Simulation summary

C10H8BiCl3N2 [P-1, no. 2]
functional: r2SCAN+rVV10
bulk modulus B: 20 GPa

La2AlTe [Cmcm, no. 63]
functional: r2SCAN+rVV10
bulk modulus B: 55 GPa